## orthorhombic Mo3ReTe8 (molybdenum rhenium telluride) [Pmm2, orthorhombic]
rev-vdW-DF2 results
unit cell volume: 303.8 Å³
number of atoms in the cell: 12

## tetragonal silicon(IV) sulfide [I4/mcm, tetragonal]
rev-vdW-DF2 results
cell volume V: 313.5 Å³
number of formula units Z: 4

## monoclinic Ba-Ag-Au compound Ba2Ag2Au [C2/m, monoclinic]
r²SCAN results
volume of the unit cell (Z = 4): 642.2 Å³
volume per atom: 32.11 Å³

## cubic InC (indium carbide) [Fm-3m, cubic]
PET-MAD-S 1.6 (machine-learned potential) results
unit cell volume (Z = 4): 109.6 Å³

## orthorhombic Sr3O2(SO4) [Cmc2_1, orthorhombic]
r²SCAN results
conventional cell volume: 680.4 Å³
number of formula units Z: 4

## hexagonal Au-Pt compound AuPt [P-6m2, hexagonal]
GGA-PBEsol results
unit cell volume: 39.37 Å³
number of atoms in the cell: 2

## tetragonal La-Cu-Zn-Ga compound LaCuZnGa2 [I-4m2, tetragonal]
HSEsol results
cell volume: 186.4 Å³
number of formula units Z: 2

## tetragonal Ba2Mn2O5 (barium manganese oxide) [P4/mmm, tetragonal]
PET-OMat-S (machine-learned potential) results
remark: not the ground state
volume of the unit cell: 133.9 Å³
number of formula units Z: 1

## La4Ni4Ge2AsP [Imm2]
r²SCAN results
cell volume: 492.4 Å³
number of formula units Z: 2

## monoclinic vanadium tetraphosphide [C2/c, monoclinic]
r²SCAN results
unit cell volume (Z = 4): 314.0 Å³
volume per atom: 15.70 Å³

## orthorhombic Cs2Rh2NiS4 (cesium rhodium nickel sulfide) [Cmme, orthorhombic]
r²SCAN results
unit-cell volume (Z = 4): 913.0 Å³

## hcp V [P63/mmc]
DFT-LDA results
unit cell volume (2 atoms): 25.85 Å³

## rhombohedral YSc2GaN4 (yttrium scandium gallium nitride) [R-3m, rhombohedral]
r²SCAN results
volume of the conventional unit cell (hexagonal axes): 281.3 Å³
number of atoms in the cell: 24

## Al2InGaO6 [R3]
SevenNet-l3i5 (machine-learned potential) results
unit cell volume (hexagonal axes): 300.3 Å³
number of atoms in the cell: 30

## cubic PoSe3 [Im-3m, cubic]
r²SCAN results
cell volume (Z = 2): 207.5 Å³

## monoclinic Mg5Ti13O30 (magnesium titanium oxide) [Cm, monoclinic]
r2SCAN+U results
unit cell volume: 2202 Å³
number of atoms in the cell: 192